With r²SCAN, we obtain for the (10-10) surface of La2Pd3AuSn2 (P3m1) (ending in 2 Sn over LaPd2) a WF of 4.27 eV.
Calculations on an orthorhombic Er2ReB6(041) slab (Pbam, orthorhombic) (B-terminated, with 2 B beneath) with r²SCAN yield a WF of 3.88 eV.
Calculations on a hexagonal Er5NiPb3(0001) slab (P6_3/mcm, hexagonal) (Er2Ni-terminated, with Er3Pb3 beneath) with r²SCAN yield a WF of 2.59 eV.
Calculations on the (21-31) surface of eta-Cu2In (P63/mmc) (ending in In over Cu) with r²SCAN yield a WF of 4.31 eV.
With r²SCAN, we obtain for the (10-11) surface of Zr6CO (R32) (ending in Zr over O) a WF of 3.07 eV.
Calculations on a tetragonal TiMoCu(100) slab (P4/nmm, tetragonal) (TiMoCu-terminated, with TiMoCu beneath) with r²SCAN yield a WF of 3.73 eV.
Calculations on the (10-11) surface of BaIr2Cu (R3m) (ending in Ir over Ir and Ba) with r²SCAN yield a WF of 4.34 eV.
Calculations on an orthorhombic YNiGe(001) slab (Pnma, orthorhombic) (terminated by a half layer of Y, with Y beneath) with r²SCAN yield a WF of 2.85 eV.
Calculations on a tetragonal KCu2Se2(103) slab (I4/mmm, tetragonal) with r2SCAN+rVV10 yield a WF of 4.56 eV.
With r2SCAN+rVV10, we obtain for the (001) surface of CaLaBi6 (P4/mmm) (ending in CaBi over 2 Bi) a WF of 3.53 eV.
Calculations on a tetragonal MgSc2Ir(110) slab (P4/mmm, tetragonal) (thickness t = 17.6 Å) with PBEsol yield a WF of 3.53 eV.
With r²SCAN, we obtain for the (001) surface of Ta5GaSn2 (I4/mcm) a WF of 3.95 eV.
Calculations on a rhombohedral Y8SiAs4S3(0001) slab (R-3m, rhombohedral) (SiS3-terminated, with 4 Y beneath) with r²SCAN yield a WF of 5.90 eV.
With optB88-vdW, we obtain for a monoclinic Ta5Mo2(001) slab (C2/m, monoclinic) (thickness t = 14.3 Å) a WF of 4.05 eV.
Calculations on the (001) surface of Sr2MgAu4Al3 (P-4m2) (ending in Al over 2 Au) with r²SCAN yield a WF of 4.22 eV.
Calculations on the (211) surface of cubic perovskite BaNbO3 (Pm-3m) with r²SCAN yield a WF of 2.55 eV.
Calculations on a tetragonal Mg2Pb(210) slab (P4_2/mnm, tetragonal) with r²SCAN yield a WF of 3.96 eV.
Calculations on a tetragonal ZrZnGa2(212) slab (P4/mmm, tetragonal) with r²SCAN yield a WF of 4.08 eV.
Calculations on an orthorhombic LuPtSi(201) slab (Pnma, orthorhombic) with r²SCAN yield a WF of 3.76 eV.
Calculations on the (101) surface of NiPt2Si6 (Immm) (no spin) with r²SCAN yield a WF of 4.56 eV.
Calculations on the (210) surface of Zr6InSb (Pm-3) with r²SCAN yield a WF of 3.75 eV.
With r²SCAN, we obtain for the (10-11) surface of Y10RhAl3 (P63/mmc) (ending in Y over 2 Al) a WF of 3.27 eV.
With r²SCAN, we obtain for the (10-11) surface of Ca3Ag2Al7 (R-3m) (ending in Al over Ca) a WF of 3.41 eV.
Calculations on a rhombohedral Nb2Zn3Al(01-12) slab (R-3m, rhombohedral) (Nb-terminated, with ZnAl beneath) with r²SCAN yield a WF of 3.57 eV.